Computed values

Within PET-MAD-S 1.6+D3(BJ) (machine-learned potential), RbAu3Te2 (P-3m1, no. 164) is found to have a unit-cell volume of 192.5 Å³ and a number of atoms in the cell of 6.

Within HSE06+D3, Mg7Ga8SnSe12S8 (Pc, no. 7) is found to have a unit-cell volume (Z = 2) of 1554 Å³.